DFT results

Task: estimate the r²SCAN+rVV10 with HSE06 band edges result for an arsenic monovacancy in Cd2GeSiAs4 (I-4) (in the growth environment that most promotes this defect).
Answer: ΔE_f(q = -3) with the Fermi energy at the VBM 5.04 eV

Q: What does r²SCAN with HSE06 band edges give for a native antimony interstitial in WSb2O6 (P-1) (in the growth environment that most promotes this defect) (remark: further charges may be stable)?
A: The ΔE_f(q = +5) with the Fermi energy at the VBM is -5.37 eV, the ΔE_f(q = +4) with the Fermi energy at the VBM is -4.45 eV and the ΔE_f(q = +3) with the Fermi energy at the VBM is -3.70 eV.

Task: estimate the r²SCAN+rVV10 with HSE06 band edges result for a selenium antisite on the cadmium site in ordered Cd0.25Zn0.75Se (Amm2) (in the growth environment that most promotes this defect) (remark: further charges may be stable).
Answer: ΔE_f(q = +2) with the Fermi energy at the VBM 0.75 eV, ΔE_f(q = +1) with the Fermi energy at the VBM 0.97 eV, ΔE_f(q = 0) with the Fermi energy at the VBM 1.49 eV, ΔE_f(q = -1) with the Fermi energy at the VBM 3.25 eV and ΔE_f(q = -2) with the Fermi energy at the VBM 4.91 eV

Q: What does r²SCAN with HSE06 band edges give for tellurium replacing antimony in Na3SbO3 (I-43m) (in the growth environment that most promotes this defect)?
A: The ΔE_f(q = +1) with the Fermi energy at the VBM is -0.15 eV, the ΔE_f(q = 0) with the Fermi energy at the VBM is 2.56 eV, the ΔE_f(q = -1) with the Fermi energy at the VBM is 6.09 eV, the ΔE_f(q = -2) with the Fermi energy at the VBM is 10.18 eV and the ΔE_f(q = -3) with the Fermi energy at the VBM is 14.88 eV.

Q: What does r²SCAN with HSE06 band edges give for a magnesium monovacancy in MgAl2O4 spinel (in the growth environment that most promotes this defect)?
A: The ΔE_f(q = +4) with the Fermi energy at the VBM is 1.43 eV, the ΔE_f(q = +2) with the Fermi energy at the VBM is 2.34 eV, the ΔE_f(q = -1) with the Fermi energy at the VBM is 6.08 eV and the ΔE_f(q = -2) with the Fermi energy at the VBM is 9.00 eV.

Q: What does r²SCAN with HSE06 band edges give for a native lanthanum interstitial in La4Al2O9 (P2_1/c) (in the growth environment that most promotes this defect)?
A: The ΔE_f(q = +3) with the Fermi energy at the VBM is -9.34 eV, the ΔE_f(q = +2) with the Fermi energy at the VBM is -5.18 eV, the ΔE_f(q = +1) with the Fermi energy at the VBM is -0.54 eV, the ΔE_f(q = 0) with the Fermi energy at the VBM is 4.54 eV and the ΔE_f(q = -1) with the Fermi energy at the VBM is 9.91 eV.

Task: estimate the r²SCAN with HSE06 band edges result for an aluminum antisite on the copper site in 2H-CuAlO2 (in the growth environment that most promotes this defect).
Answer: ΔE_f(q = 0) with the Fermi energy at the VBM 5.50 eV, ΔE_f(q = -1) with the Fermi energy at the VBM 8.59 eV and ΔE_f(q = -2) with the Fermi energy at the VBM 12.11 eV

Task: estimate the r²SCAN with HSE06 band edges result for a native indium interstitial in In2O3 (Pbcn) (in the growth environment that most promotes this defect) (remark: further charges may be stable).
Answer: ΔE_f(q = +3) with the Fermi energy at the VBM -3.18 eV and ΔE_f(q = 0) with the Fermi energy at the VBM 4.05 eV

Task: estimate the r²SCAN with HSE06 band edges result for Na vacancy in KNaLaNbO5 (P4/nmm) (in the growth that favours it most).
Answer: ΔE_f(q = 0) with the Fermi energy at the VBM 1.82 eV and ΔE_f(q = -1) with the Fermi energy at the VBM 3.11 eV

Q: What does r²SCAN with HSE06 band edges give for carbon replacing arsenic in BeZnSi2As4 (I-4) (in the growth environment that most promotes this defect)?
A: The ΔE_f(q = 0) with the Fermi energy at the VBM is 2.46 eV and the ΔE_f(q = -1) with the Fermi energy at the VBM is 2.51 eV.

Q: What does r²SCAN with HSE06 band edges give for an interstitial hydrogen atom in ZnInGaO4 (R3m) (in the growth environment that most promotes this defect)?
A: The ΔE_f(q = +1) with the Fermi energy at the VBM is -1.53 eV and the ΔE_f(q = 0) with the Fermi energy at the VBM is 1.45 eV.

Task: estimate the r²SCAN with HSE06 band edges result for Pb on Bi's site in Bi2WO6 (Pca21) (site 4a at 0.02 0.08 0, in the growth that favours it most).
Answer: ΔE_f(q = 0) with the Fermi energy at the VBM 1.25 eV and ΔE_f(q = -1) with the Fermi energy at the VBM 2.25 eV

Q: What does r²SCAN+rVV10 with HSE06 band edges give for magnesium replacing copper in CuC2N3 (Cmcm) (in equilibrium with the competing phases the host would decompose into)?
A: The ΔE_f(q = 0) with the Fermi energy at the VBM is 2.31 eV and the ΔE_f(q = -1) with the Fermi energy at the VBM is 5.60 eV.

Q: What does r²SCAN with HSE06 band edges give for fluorine replacing oxygen in SrHfO3 (Pnma) (4c site (0.48, 0.25, 0.57), most favorable growth conditions for this defect) (remark: further charges may be stable)?
A: The ΔE_f(q = +1) with the Fermi energy at the VBM is -4.04 eV and the ΔE_f(q = -1) with the Fermi energy at the VBM is 7.71 eV.

Q: What does r²SCAN with HSE06 band edges give for an interstitial hydrogen atom in BiScO4 (Cmmm) (in equilibrium with the competing phases the host would decompose into)?
A: The ΔE_f(q = +1) with the Fermi energy at the VBM is -1.20 eV and the ΔE_f(q = 0) with the Fermi energy at the VBM is 0.53 eV.

Q: What does r²SCAN with HSE06 band edges give for a selenium monovacancy in Ag2PSe3 (P2_12_12_1) (4a site at x = 0.24, y = 0.2, z = 0.79, growth conditions giving the lowest defect formation energy)?
A: The ΔE_f(q = 0) with the Fermi energy at the VBM is 0.70 eV, the ΔE_f(q = -1) with the Fermi energy at the VBM is 2.20 eV and the ΔE_f(q = -2) with the Fermi energy at the VBM is 3.28 eV.

Task: estimate the r²SCAN with HSE06 band edges result for oxygen replacing nitrogen in ordered Sc0.125Al0.875N (Cm) (2a site at x = 0.76, y = 0, z = 0.65, growth conditions giving the lowest defect formation energy) (remark: further charges may be stable).
Answer: ΔE_f(q = +1) with the Fermi energy at the VBM -2.72 eV, ΔE_f(q = -1) with the Fermi energy at the VBM 7.30 eV, ΔE_f(q = -2) with the Fermi energy at the VBM 12.90 eV and ΔE_f(q = -3) with the Fermi energy at the VBM 18.41 eV

Task: estimate the r²SCAN+rVV10 with HSE06 band edges result for nickel replacing bismuth in Rb3Ac2BiS6 (C2/m) (in the growth environment that most promotes this defect).
Answer: ΔE_f(q = +3) with the Fermi energy at the VBM 0.76 eV, ΔE_f(q = +2) with the Fermi energy at the VBM 1.02 eV, ΔE_f(q = 0) with the Fermi energy at the VBM 2.78 eV, ΔE_f(q = -1) with the Fermi energy at the VBM 3.61 eV, ΔE_f(q = -2) with the Fermi energy at the VBM 5.86 eV and ΔE_f(q = -3) with the Fermi energy at the VBM 9.34 eV

Q: What does r²SCAN with HSE06 band edges give for lithium replacing zinc in Ba2ZnN2 (I4/mmm) (in the growth environment that most promotes this defect)?
A: The ΔE_f(q = -1) with the Fermi energy at the VBM is 2.00 eV.

Q: What does r²SCAN with HSE06 band edges give for a nitrogen monovacancy in YWN3 (C2/c) (Wyckoff site 8f, x = 0.13, y = 0.24, z = 0.15, optimal growth conditions for forming this defect) (remark: further charges may be stable)?
A: The ΔE_f(q = +3) with the Fermi energy at the VBM is -1.14 eV, the ΔE_f(q = +2) with the Fermi energy at the VBM is -1.36 eV, the ΔE_f(q = +1) with the Fermi energy at the VBM is -0.36 eV and the ΔE_f(q = 0) with the Fermi energy at the VBM is 2.20 eV.

Task: estimate the r²SCAN+rVV10 with HSE06 band edges result for carbon replacing oxygen in HfMo2O8 (P-31c) (Wyckoff position 12i (0.05, 0.36, 0.8), at the chemical potential limit that most favours the defect).
Answer: ΔE_f(q = +4) with the Fermi energy at the VBM -6.46 eV, ΔE_f(q = +3) with the Fermi energy at the VBM -4.13 eV, ΔE_f(q = +1) with the Fermi energy at the VBM 2.81 eV, ΔE_f(q = 0) with the Fermi energy at the VBM 6.21 eV, ΔE_f(q = -1) with the Fermi energy at the VBM 10.25 eV and ΔE_f(q = -2) with the Fermi energy at the VBM 13.56 eV

Task: estimate the r²SCAN with HSE06 band edges result for an interstitial hydrogen atom in LaAgOS (P4/nmm) (in the growth environment that most promotes this defect) (remark: The perfect crystal gains by a distortion that a defect or a carrier set off in another calculation, so it is probably unstable at 0 K, and these numbers are for the undistorted form).
Answer: ΔE_f(q = +1) with the Fermi energy at the VBM -0.01 eV, ΔE_f(q = 0) with the Fermi energy at the VBM 2.31 eV and ΔE_f(q = -1) with the Fermi energy at the VBM 3.51 eV

Task: estimate the r²SCAN with HSE06 band edges result for a native oxygen interstitial in alumotantite (AlTaO4) (in the growth environment that most promotes this defect).
Answer: ΔE_f(q = +2) with the Fermi energy at the VBM 1.85 eV, ΔE_f(q = +1) with the Fermi energy at the VBM 2.60 eV, ΔE_f(q = 0) with the Fermi energy at the VBM 3.83 eV, ΔE_f(q = -1) with the Fermi energy at the VBM 7.32 eV and ΔE_f(q = -2) with the Fermi energy at the VBM 10.13 eV